{"formula": "Te3Zr", "sg": "P21/m, No. 11", "xc": "r2SCAN+D4", "total spin moment per formula unit [μB]": 0.00}
{"formula": "hexagonal Si3Ti5", "xc": "MS2", "magnetic moment [μB/formula unit]": 0.00}
{"formula": "Cu2AlF6", "sg": "Pnnm", "xc": "r2SCAN+U", "total spin moment per formula unit [μB]": 1.00}
{"formula": "1T-PtSe2", "sg": "P-3m1, No. 164", "xc": "r2SCAN+rVV10", "total spin moment [μB per formula unit]": 0.00}